DFT results

SnTaNbS5O (Cm)
functional: SevenNet-0 (machine-learned potential)
remark: doubtful: the cell and its end members may not have kept one structure
mixing enthalpy with respect to Cm SnTaNbO₆ and Cm SnTaNbS₆: -4.835 meV/atom